Computed values

Task: estimate the PBEsol result for Sc4BiSb3 in Cmmm.
Answer: wavenumber of the lowest-lying optical phonon at the Brillouin zone centre (negative if imaginary) 60.71 cm⁻¹

Q: What does r²SCAN give for KNa2Au3SbP in R3m (+0.8% biaxial strain in the (0001) plane)?
A: The wavenumber of the lowest-lying optical phonon at the Brillouin zone centre (negative if imaginary) is 31.91 cm⁻¹.